First-principles data

Within DFT (PBEsol), Pb3CdSSe3 (No. 44) (remark: doubtful) is found to have an electron effective mass m* of 0.17 mₑ.
Within DFT (PBEsol), CuIn5S4Se4 (No. 111) (remark: doubtful: the gap is so narrow that the bands may be inverted) is found to have an electron effective mass m* of 0.07 mₑ.
Within r2SCAN+rVV10, RbCaBiI6 (No. 149) is found to have an electron effective mass m* of 1.10 mₑ.
Within r2SCAN+rVV10, InGaSe3 (No. 12) is found to have an electron effective mass m* of 0.16 mₑ.
Within DFT (PBEsol), KCdCl2Br (No. 123) is found to have an electron effective mass m* of 0.21 mₑ.
Within DFT (r2SCAN), Pa2MgSb2N2 (No. 12) is found to have an electron effective mass m* of 2.20 mₑ.
KZnBe3F9 (P-6c2) was studied in DFT (r2SCAN), where its electron effective mass m* equals 0.66 mₑ.
Within DFT (LDA), BeCd2Se2Te (No. 156) is found to have an electron effective mass m* of 0.09 mₑ.
Within r2SCAN+rVV10, C16H24CoN6O12 (No. 2) is found to have an electron effective mass m* of 25.00 mₑ.
Within r2SCAN+rVV10, CsK3Ag2Sb2 (Pm) is found to have an electron effective mass m* of 0.37 mₑ.
ordered BiPTe2I1.5Br0.5 (No. 8) was studied in HSE06+D3(BJ), where its electron effective mass m* equals 0.31 mₑ.
Within DFT (r2SCAN), ordered Mg0.75Cd0.125Zn0.125O (No. 123) is found to have an electron effective mass m* of 0.30 mₑ.